Calculated properties

orthorhombic calcium chloride (CaCl2) (Pnnm)
functional: r2SCAN+rVV10
S_vib(50 K): 14.1 J/(mol K)
S_vib(100 K): 39.3 J/(mol K)
S_vib(200 K): 79.8 J/(mol K)
S_vib(298 K): 107.1 J/(mol K)
S_vib(600 K): 157.8 J/(mol K)
S_vib(1000 K): 195.6 J/(mol K)
expt.: standard entropy = 104.6 J/(mol K) (hydrophilite, 298.15 K)

Na2CrV2Se6 (C2/m)
functional: r²SCAN
E_above_hull: 28 meV per atom
cohesive energy per atom: 3.78 eV atom⁻¹
N(EF): 0.28 per eV per atom
γ_band: 7.2 mJ/(mol K²)
mass density: 4.63 g/cm^3

SrRh2SiAs (I4mm)
functional: PBEsol+DMFT
Sommerfeld coefficient γ: 7.390 mJ/(mol K²)

ScRuGa (Imma)
functional: PBEsol+DMFT
Sommerfeld coefficient γ: 5.217 mJ/(mol K²)